Formula, Symmetry, Method, "Sizes of spin moments (with spin-orbit coupling, Np) [μB]", "Sizes of spin moments (with spin-orbit coupling, V) [μB]", Net spin moment (with spin-orbit coupling) [μB per formula unit]
CsNpVI6, P312, r2SCAN+U, 3.74, 2.73, 6.89